With r2SCAN meta-GGA, we obtain for Y$_{4}$BiO$_{4}$Te (P4/mmm) a magnetic moment per formula unit of 0.00 μB.
With r²SCAN+rVV10, we obtain for SrAl$_{2}$O(BO$_{3}$)$_{2}$ (R32) a total spin moment of 0.00 μB per formula unit.